Calculations on AlO5ScTi in Pbca with DFT-r2SCAN yield a volume of 11 Å³ per atom.
Calculations on IrLaPSi in P4/nmm with DFT (LDA) yield a volume of 19 Å³ per atom.
Calculations on GaIr2Nb in I4/mmm with MACE-MPA-0 (machine-learned potential) yield a volume of 15 Å³ per atom.
Calculations on Al5BiP4 in Cc with r2SCAN+rVV10 yield a volume of 22 Å³ per atom.
Calculations on InPdZr6 in Pm-3 with DFT-r2SCAN yield a volume of 21 Å³ per atom.
With SCAN0, we obtain for Al2AsGaInSb3 in Pm a volume of 28 Å³ per atom.
With DFT-r2SCAN, we obtain for Al3Ca3Ge2Mg in P-62m a volume of 22 Å³ per atom.
Calculations on ordered TiP0.5Sb0.5 in P63/mmc (+1% [11-20] uniaxial strain) with HSE12s yield a volume of 18 Å³ per atom.